At the the RPA on a reaction (on r²SCAN's orbitals, with some energies from r²SCAN+rVV10) level, InGaSeS2 (space group Cmc21) (remark: with the correction of another form of a product) shows a RPA energy release (−ΔE) for the O2 uptake reaction of 4.55 eV per molecule.